Computed values

With r2SCAN, we obtain for Ti6ZnGa [P4/mmm] a log moment slope with log volume of 3.81 and a hydrostatic bulk modulus of 110 GPa.
Calculations on LiSr3IrO6 [#15] with r2SCAN yield an energy above hull of 0.0 meV/atom, a cohesive energy of 5.18 eV/atom, a density of 6.21 g/cm³ and a formation energy with spin-orbit coupling of -2.364 eV/atom.
Calculations on VNi2Al3 [#123] with r2SCAN yield a quadrupole coupling size (Ni) of 6.06 MHz and a highest NQR line (Ni) of 3.03 MHz.
Calculations on Mn2Fe3O2 [#139] with r2SCAN yield a calculated band gap of 0.0 eV.
With r2SCAN with HSE06 band edges, we obtain for S on O's site in Ge3O4 [P42/mbc] (site 8g at 0.33 0.83 0.25, in the growth that favours it most) (remark: further charges may be stable) a formation energy with Fermi level in mid gap of 1.30 eV.
Calculations on ZnMoF5 [C2/c] with r2SCAN+U yield a formation energy of -2.6 eV/atom.
Calculations on Cr2AlB2 [#127] with r2SCAN yield a mean Bader basin volume (Cr) of 10.0 Å³, a mean Bader basin volume (Al) of 4.3 Å³ and a mean Bader basin volume (B) of 10.5 Å³.
With r2SCAN, we obtain for ZrCuAl [Imma] a log moment slope with log volume of 0.74 and a hydrostatic bulk modulus of 127 GPa.
Calculations on Pr3AsS5Cl2 [#9] with r2SCAN yield an isochoric specific heat at 298 K of 0.350 J/(g K).
With r2SCAN, we obtain for NiCu3 [#44] a permittivity at 633 nm (ε1) of -11 and a permittivity at 633 nm (ε2) of 19.
With r2SCAN, we obtain for Ca2AgAl7 [#115] (cell parameters taken from La2AgAl7) a resistivity from phonons at 300 K (in the basal plane) of 14.44 μΩ cm, a resistivity from phonons at 300 K (along c) of 69.56 μΩ cm, an electron-phonon coupling constant λ of 0.311 and an electrons' mean free path at 300 K of 10.97 nm.
With LDA, we obtain for SnSi3 [#59] (-1.5% biaxial strain parallel to (010)) a lowest optical phonon at the zone centre (negative if imaginary) of 68.73 cm⁻¹.
With r2SCAN+rVV10, we obtain for C24H26Br2Si2 [P-1] an electron effective mass of 26.00 m_e.
With r2SCAN+rVV10, we obtain for P63/mmc Mg(0001) on Fm-3m GeTe(100), fit 2 (remark: this method failed a lab check: work of separation) a work of separation of 0.843 J/m².
With HSE06, we obtain for a neutral Al vacancy in Ga2Al2AsSb3 [#25] (supercell size: 32 atoms, reference: pure elements) (remark: doubtful: it includes the strain energy of another functional's geometry) a formation energy of 3.6 eV.
Calculations on TiN [#160] with r2SCAN yield an elastic constant (C11) of 567 GPa, an elastic constant (C12) of 137 GPa, an elastic constant (C13) of 135 GPa, an elastic constant (C33) of 656 GPa, an elastic constant (C44) of 160 GPa and an elastic constant (C14) of -8.0 GPa.